{"formula": "In5GaSb6", "sg": "P2", "case": "neutral Ga-on-In antisite (site 3 of 3), 24-atom cell, from the pure elements", "xc": "DFT (r2SCAN)", "formation energy [eV]": 0.2}
{"formula": "LiCd2InTe4", "sg": "#121", "case": "neutral tellurium vacancy defect, Te-rich limit", "xc": "r²SCAN+rVV10", "formation energy [eV]": 2.4}
{"formula": "Pd2AgCu5", "sg": "#139", "case": "neutral silver-on-copper antisite defect (next to 2 Ag, 6 Cu and 4 Pd), 32-atom supercell, elemental reference states", "xc": "DFT (r2SCAN)", "formation energy [eV]": 0.3}
{"formula": "BaCa6Mg2", "sg": "#123", "case": "neutral calcium vacancy defect (site 3 of 3), 36-atom supercell, elemental reference states", "xc": "hybrid DFT (HSE06)", "remark": "doubtful: it includes the strain energy of another functional's geometry", "formation energy [eV]": 1.0}
{"formula": "Cs2Al2P2O9", "sg": "#2", "case": "neutral phosphorus vacancy defect, 45-atom supercell, elemental reference states", "xc": "MS0", "remark": "doubtful: it includes the strain energy of another functional's geometry", "formation energy [eV]": 12.0}